First-principles data

With LDA, we obtain for phosphorus substituting for bismuth in Bi2Zr6As (space group #157) (1-in-6 replacement) a density of states N(E) averaged over approximately E_F ± 0.4 eV of 0.803 states/eV per atom. With PBEsol, we obtain for a neutral gallium monovacancy in GaCuLaMg (space group #216) (32 atoms per supercell) a density of states N(E) averaged over approximately E_F ± 0.4 eV of 0.482 states/eV per atom. Calculations on SnCr3 (space group #223) with PBEsol yield a density of states N(E) averaged over approximately E_F ± 0.4 eV of 0.942 states/eV per atom. With HSE06, we obtain for a neutral indium monovacancy (7-fold site) in In4Rh3 (space group #166) (28 atoms per supercell) a density of states N(E) averaged over approximately E_F ± 0.4 eV of 0.428 states/eV per atom. Calculations on a neutral Zn vacancy in CaLa2Zn (space group P4/mmm) (32-atom cell) with HSE06 yield a density of states N(E) averaged over approximately E_F ± 0.4 eV of 0.822 states/eV per atom. With BEEF-vdW, we obtain for TiZn2Si (space group C2/m) a density of states N(E) averaged over approximately E_F ± 0.4 eV of 0.380 states/eV per atom. Calculations on a neutral zinc monovacancy in ZnCr2C (space group #194) (32 atoms per supercell) with PBEsol yield a density of states N(E) averaged over approximately E_F ± 0.4 eV of 0.883 states/eV per atom and a degree of spin polarisation around E_F of 3.07 %. With r²SCAN, we obtain for Mn6S3SeTe2 (space group #8) (in the Zn6S3SeTe2 lattice) (remark: doubtful: the cells may differ in a second way, such as a distortion that only some of them made, so their differences needn't come from the stated change) a density of states N(E) averaged over approximately E_F ± 0.4 eV of 0.331 states/eV per atom, a degree of spin polarisation around E_F of 27.66 % and a maximum site-projected spin moment of 4.384 μB. With r2SCAN+D3(BJ), we obtain for a neutral Mg-on-Al antisite (next to 4 Al and 8 Li) in Li3MgAl4 (space group P-4m2) (32-atom cell) (remark: doubtful) a density of states N(E) averaged over approximately E_F ± 0.4 eV of 0.278 states/eV per atom. With MS-PBEl, we obtain for a neutral selenium monovacancy (site 7 of 9) in Sn3Ti2SSe9 (space group #1) (30 atoms per supercell) a density of states N(E) averaged over approximately E_F ± 0.4 eV of 0.223 states/eV per atom. Calculations on L12 Rh3Ta with r²SCAN yield a density of states N(E) averaged over approximately E_F ± 0.4 eV of 0.577 states/eV per atom. With vdW-DF, we obtain for Co6TiGe6 (space group #191) (-2.25% axial strain along [0001] at fixed cross-section) a density of states N(E) averaged over approximately E_F ± 0.4 eV of 0.860 states/eV per atom, a total energy per atom referenced to zero strain of 6.460 meV/atom and a uniaxial normal stress (compression negative) of -7.164 GPa. With r²SCAN, we obtain for CaCdRuZn3 (space group R3m) a density of states N(E) averaged over approximately E_F ± 0.4 eV of 0.348 states/eV per atom and an ω_max(Γ) of the simulation cell of 256.2 cm-1. With r2SCAN-L, we obtain for ordered Mo2Si0.5Ge0.5 (space group #97) a density of states N(E) averaged over approximately E_F ± 0.4 eV of 0.803 states/eV per atom and a ΔE_mix vs. I4/mcm Mo2Si and I4/mcm Mo2Ge of 15.39 meV/atom. With PBEsol, we obtain for neutral antisite selenium on the manganese sublattice (7-fold site) in MnSe (space group #166) (24 atoms per supercell) (remark: not the ground state; doubtful: the average over energy may be far from the value at the Fermi level itself, and can even change the other way) a density of states N(E) averaged over approximately E_F ± 0.4 eV of 0.723 states/eV per atom. With r²SCAN, we obtain for PtIrCo2Zr8 (space group #89) (1/1 superlattice) a density of states N(E) averaged over approximately E_F ± 0.4 eV of 1.145 states/eV per atom.